DFT results

r²SCAN predicts that KGdP2O7·2H2O [P2_1/c] has a site moments (Gd) of 6.87 μB.

r²SCAN predicts that Hf2VAl [P4/mmm] has a site moments (Hf) of -0.04 μB and a site moments (V) of 1.82 μB.